First-principles data

CsSbO3 [P-31c] was studied in rev-vdW-DF2, where its magnetic moment equals 0.00 μB/formula unit.